Task: estimate the SOGGA result for LuY2Fe9 (R-3m) (remark: another spin order may be lower).
Answer: total spin moment per formula unit 14.65 μB

Task: estimate the r²SCAN result for CdMgSi$_{2}$As$_{4}$ (#82).
Answer: total spin moment per formula unit 0.00 μB

Task: estimate the r2SCAN+U result for CrK$_{2}$Cl$_{3}$F (#71).
Answer: total spin moment per formula unit 0.00 μB

Task: estimate the r2SCAN+U+rVV10 result for the lithium copper plutonium chloride Li$_{2}$CuPuCl$_{8}$ (#2).
Answer: total spin moment per formula unit 0.00 μB